Computed values

CaPd₂Zn₂ (I4/mmm); r2SCAN; average Bader volume of Ca 14.1 Å³; average Bader volume of Pd 22.9 Å³; average Bader volume of Zn 16.3 Å³
Al₂As₄Ba₂Sr (010) (C2/m), 6.2 Å film; PBEsol; γ_surf 0.86 J/m²
Ge₂Pt₂U (P4/nmm); r2SCAN; maximum spin moment within an atomic sphere 2.57 μ_B
CsF₅Pd₂ (Imma); r²SCAN shifted to the HSE06 gap; refractive index n along [100] at λ = 589 nm 1.78; refractive index n along [010] at λ = 589 nm 1.89; n (E ∥ c, λ = 589 nm) 1.87
a-Ge₀.₅Se₀.₂₅Te₀.₂₅; r²SCAN+rVV10 (remark: a learned potential made the glass; this method failed its lab check; its conductivities tend to be low); vibrational thermal conductivity at 100 K in the Allen–Feldman model 0.164 W/m-K; vibrational thermal conductivity at 150 K in the Allen–Feldman model 0.174 W/m-K; vibrational thermal conductivity at 200 K in the Allen–Feldman model 0.178 W/m-K; vibrational thermal conductivity at 250 K in the Allen–Feldman model 0.180 W/m-K; vibrational thermal conductivity at 400 K in the Allen–Feldman model 0.182 W/m-K; vibrational thermal conductivity at 500 K in the Allen–Feldman model 0.182 W/m-K
Mn₂NiSe₄ (Fd3̄m); r2SCAN; reflectivity at 450 nm 39 %; reflectivity at 550 nm 38 %; reflectivity at 633 nm 34 %; reflectivity at 650 nm 34 %
Ca₅O₁₄P₃ (P6₃/m); r2SCAN; crystallographic density D_x 3.24 g/cm³
S₄ScTa (P2/m); r²SCAN with spin–orbit coupling (remark: The undoped crystal's own electrons and holes change the coefficient by 10 μV/K or more up to 10¹⁸ per cm³ at 300 K, up to 10¹⁹ at 600 K and up to 10²⁰ at 900 K, and the second set's often at heavier doping and lower temperature too. Those values, of which some even have their sign reversed, hang on the gap, and on giving electrons and holes the same relaxation time. r2SCAN usually makes a gap too narrow. HSE06 gives these bands a gap of 0.70 eV); intrinsic Seebeck coefficient along the direction of highest electrical conductivity at room temperature -547 μV/K; intrinsic Seebeck coefficient along the direction of highest electrical conductivity at 600 K -336 μV/K; intrinsic Seebeck coefficient along the direction of highest electrical conductivity at 900 K -247 μV/K; intrinsic thermopower along the second most conductive direction at room temperature 561 μV/K; intrinsic thermopower along the second most conductive direction at 600 K 386 μV/K; intrinsic thermopower along the second most conductive direction at 900 K 319 μV/K
Br₂I₄K₂V (C2/m); r²SCAN+U+rVV10; V-projected spin moment magnitude from a calculation with spin-orbit coupling 1.19 μ_B; net μ_spin (SOC) 1.03 μB per formula unit
Cu₂HgSe₂SnTe₂ (P1); PBEsol; D(E) averaged from about 0.4 eV below to about 0.4 eV above E_F 0.164 states/eV per atom
Pt₂S₄Sb (I4₁/a); r2SCAN; elastic stiffness constant C16 20.3 GPa
Hg2CdZnS4 (I-42m); HSE06; calculated electronic band gap 1.37 eV
CdCl₃H₃S (Pm); LDA (remark: doubtful: it relaxed to a cell whose proportions differ from the given one's by over 8%); formation energy per atom -0.85 eV/atom
GaIn₆Mg₁₀ (P3̄1m); r2SCAN; formation energy per atom -0.08 eV/atom
CoO₆Sr₂Ta (Fm3̄m), La at the Sr position (LaSr), in the growth that favours it most; r²SCAN with HSE06 band edges (remark: further charges may be stable); formation energy E_f of the defect with charge +1 for a Fermi level at the top of the valence band -2.62 eV; formation energy E_f of the defect with charge 0 for a Fermi level at the top of the valence band 0.95 eV
P₂ScZr (R3̄m), +1.2% uniaxial strain along [0001]; r2SCAN; a-axis length 3.728 Å; unit cell dimension c 18.64 Å; crystallographic density D_x 4.398 g/cm³; average distance from each atom to its closest neighbor 2.654 Å; distance from phosphorus to the closest atom in its first coordination shell 2.653 Å; first-shell P bond distance (max.) 2.657 Å